Computed values

compound & method & average linear thermal expansivity at T = 300 K from a full QHA calculation with r2SCAN+U [10⁻⁶/K] & fraction of the positive contribution to thermal expansion canceled by modes with negative Grüneisen parameters at 300 K (r2SCAN+U) [%] \\
\hline
A-site-ordered perovskite LaMn₃Cr₄O₁₂ & r2SCAN+U & 5.4 & 1 \\